First-principles data

Task: estimate the r²SCAN result for tetragonal Ta<sub>2</sub>Mn (space group I4/mmm).
Answer: bulk modulus B<sub>0</sub> 236 GPa

Task: estimate the LDA result for rhombohedral Ba<sub>2</sub>NiZn (space group R3m).
Answer: E<sub>f</sub> -0.14 eV/atom

Task: estimate the r²SCAN+rVV10 shifted to the HSE06 gap result for orthorhombic HfTe<sub>6</sub>Cl<sub>6</sub> (space group Pbcm).
Answer: static refractive index n(0) 2.75, high-frequency relative permittivity 7.58, index of refraction n for 589 nm light 3.02, long-wavelength Δn 0.455, birefringence Δn at 589 nm 0.473 and direct absorption edge (α = 1 μm⁻¹) 1.93 eV

Q: What does r²SCAN give for the hexagonal TiPtGa(0001) surface (space group P6<sub>3</sub>/mmc) (terminated by PtGa over Ti)?
A: The workfunction is 4.83 eV.

Task: estimate the r²SCAN+rVV10 result for monoclinic CsAuS<sub>3</sub> (space group C2/c) (for T = 300 K).
Answer: ω at 50% κ<sub>ph</sub> accumulation 30 cm-1 and ω at 90% κ<sub>ph</sub> accumulation 103 cm-1

Q: What does HSE give for orthorhombic PbSi<sub>3</sub>C<sub>2</sub>Ge<sub>2</sub> (space group Fmm2)?
A: The N(E) within ~0.4 eV of E<sub>F</sub> is 0.230 states/eV per atom.

Task: estimate the HSE result for orthorhombic Cu<sub>2</sub>CdSiSe<sub>2</sub>Te<sub>2</sub> (space group Fmm2).
Answer: lattice constant a 8.383 angstrom, lattice parameter b 8.503 angstrom and cell parameter along the c axis 11.42 angstrom

Q: What does r²SCAN give for MgBeGeO4 (space group I-4)?
A: The Be quadrupolar coupling magnitude is 0.032 MHz, the max. NQR freq. (Be) is 0.016 MHz, the V<sub>zz</sub> at the Ge nucleus is 4.67 ×10²¹ V/m², the asymmetry parameter of the electric field gradient at Ge is 0.00, the Ge quadrupolar coupling magnitude is 22.1 MHz and the max. NQR freq. (Ge) is 3.69 MHz.

Q: What does r²SCAN+rVV10 with HSE06 band edges give for a bilayer with WS<sub>2</sub> on top of MoTeSe (remark: this method failed a lab check: barrier for holes)?
A: The valence band offset (MoTeSe relative to WS<sub>2</sub>) is 0.0837 eV.

Q: What does r²SCAN+rVV10 give for non-crystalline Ta<sub>21.6</sub>Ga<sub>8.2</sub>Bi<sub>1.6</sub>O<sub>68.7</sub> (remark: a learned potential made the glass)?
A: The amorphous limit of thermal conductivity (Cahill–Pohl) at 300 K is 0.77 W m⁻¹ K⁻¹, the Cahill-Pohl lower limit to the thermal conductivity at high T is 0.83 W m⁻¹ K⁻¹, the longitudinal acoustic velocity is 4.11 km s⁻¹ and the shear-wave velocity V<sub>S</sub> is 2.20 km s⁻¹.

Q: What does r²SCAN give for Cs3Rb2OsO6 (space group C2/m)?
A: The per-atom electron population of the occupied Cs(5p) states is 5.9, the occupied Cs 5p band centre relative to the VBM is -9.68 eV, the per-atom electron population of the occupied Rb(4p) states is 5.9, the occupied Rb 4p band centre relative to the VBM is -11.60 eV, the per-atom electron population of the occupied Os(5d) states is 4.9 and the occupied Os 5d band centre relative to the VBM is -6.06 eV.

Q: What does HSE give for the (011) surface of GaAl3N4 (space group Pm) (ending in Al2N2 over GaAlN2, from the bulk band edges)?
A: The surface ionisation energy is 6.64 eV.